Computed values

Crystal, Symmetry, Functional, Result
BaH2BO3(OH), "P21, no. 4", r²SCAN+rVV10, cell volume 169.9 Å³; number of atoms in the cell 18; volume per atom 9.440 Å³
InAlPAs, Pmm2, SevenNet-l3i5 (machine-learned potential), unit cell volume 99.72 Å³; number of formula units Z 1
strontium silver silicide (Sr2AgSi3), "Fmmm, no. 69", DFT (r2SCAN), volume of the unit cell (Z = 8) 1148 Å³; volume per atom 23.92 Å³
Ga3SbN3As, "P3m1, no. 156", DFT (PBEsol), cell volume 116.1 Å³; number of formula units Z 1; volume per atom 14.51 Å³
lithium ytterbium tungsten oxide (LiYbW2O8), "P2/c, no. 13", DFT (PBE), unit-cell volume 299.3 Å³; number of atoms in the cell 24; volume per atom 12.47 Å³
intermetallic Ta3Ti3WIr5, "Cmm2, no. 35", PET-OMat-S (machine-learned potential), conventional cell volume (24 atoms) 378.7 Å³
LiY2OsO6, P21/c, DFT (PBEsol), conventional cell volume (Z = 2) 224.7 Å³
Nb3Co2Al3, P-62m, PET-OMat-S (machine-learned potential), unit cell volume 124.5 Å³; number of formula units Z 1
Li3Co2NbO6, C2/m, MACE-MPA-0 (machine-learned potential), volume of the unit cell (Z = 2) 239.4 Å³
magnesium palladium arsenide (Mg3Pd3As4), "P-43m, no. 215", DFT (PBEsol), unit cell volume 208.5 Å³; number of formula units Z 1
Ti4Al2CN, P-3m1, DFT (LDA), cell volume V 103.4 Å³; number of formula units Z 1
Sc5Co2Ge, I4/mcm, DFT (r2SCAN), conventional cell volume (32 atoms) 610.9 Å³
MgCdInBi, Pmmm, SevenNet-0 (machine-learned potential), unit cell volume (4 atoms) 107.3 Å³; volume per atom 26.82 Å³
manganese niobium vanadium oxide (MnNbVO6), "Pca21, no. 29", r²SCAN+U, unit cell volume (36 atoms) 397.4 Å³
Ce2NbVO8, I-4, DFT (PBEsol), unit cell volume 306.2 Å³; number of atoms in the cell 24
FrRb11(OCN)11(SCN), P1, r²SCANh, volume of the conventional unit cell 913.0 Å³; number of atoms in the cell 48; volume per atom 19.02 Å³
HgAs2O6, "P-31m, no. 162", SevenNet-l3i5+D3(BJ) (machine-learned potential), unit cell volume (9 atoms) 106.1 Å³
Ag2MoO4, Fd-3m, PBE+U, unit cell volume (56 atoms) 841.1 Å³
WTiNbVO8, "Pm, no. 6", DFT (PBEsol), unit-cell volume (Z = 1) 129.4 Å³
intermetallic LaHf2Ga2, "I4/mmm, no. 139", DFT (PBEsol), unit cell volume (10 atoms) 224.6 Å³
zinc mercury sulfide (Zn3HgS4), "P-43m, no. 215", DFT (PBEsol), cell volume 165.3 Å³; number of formula units Z 1
SnSi2Ge3, "Cm, no. 8", PET-MAD-S 1.6 (machine-learned potential), unit cell volume (Z = 2) 284.8 Å³; volume per atom 23.73 Å³
CrCdO6I, "P-31m, no. 162", PET-OMat-S (machine-learned potential), cell volume 237.5 Å³; number of atoms in the cell 18
KUSbO6, "Ima2, no. 46", DFT (r2SCAN), unit cell volume 627.5 Å³; number of formula units Z 4